ordered Al0.5In0.5N (space group Pmc21) by MACE-MPA-0+D3(BJ) (machine-learned potential) → volume of the conventional unit cell (8 atoms) 102.0 Å³
SrInVO4 (space group I4mm) by CHGNet 0.3.0 (machine-learned potential) → cell volume V 189.5 Å³, number of atoms in the cell 14
LaSbO4 (space group P21/c) by r²SCAN+rVV10 → cell volume V 326.9 Å³, number of atoms in the cell 24
Y2ZnIn (space group I4/mmm) by DFT (PBEsol) → volume of the conventional unit cell 190.6 Å³, number of formula units Z 2, volume per atom 23.83 Å³
Ru4CuAl5 (space group P-6m2) by MS-PBEl → unit cell volume 138.7 Å³, number of atoms in the cell 10
Ti3GeO8 (space group C222) by r2SCAN meta-GGA → cell volume 268.3 Å³, number of formula units Z 2
cobalt digermanide (CoGe2) (space group Cmce) by r2SCAN meta-GGA → conventional cell volume 338.9 Å³, number of atoms in the cell 24, volume per atom 14.12 Å³
Cs2HfCl4Br2 (space group C2/m) by DFT-LDA → unit cell volume (18 atoms) 512.2 Å³, volume per atom 28.46 Å³
Re4Si7 (space group Cm) by r²SCAN+rVV10 → unit cell volume 598.8 Å³, number of formula units Z 4
NiPt3 (space group P-3m1) by r2SCAN meta-GGA → cell volume V (12 atoms) 173.5 Å³
GaAl4As5 (space group R3m) by DFT (PBE) → cell volume (hexagonal axes) 707.7 Å³, number of formula units Z 3
AgAl2O3Br (space group Cm) by HSE12 → cell volume 213.4 Å³, number of formula units Z 2
NaZn3GaTeSe4 (space group P212121) by r²SCAN+rVV10 → unit-cell volume 941.2 Å³, number of atoms in the cell 40
MgTiN2 (space group Pnma) by r2SCAN meta-GGA → unit cell volume 183.0 Å³, number of formula units Z 4
La2CuSnO6 (space group R-3) by SevenNet-l3i5 (machine-learned potential) → unit cell volume (hexagonal axes, Z = 3) 400.2 Å³
Rb4HfO2(O2)2 (space group P21212) by HSEsol → unit cell volume (Z = 2) 421.3 Å³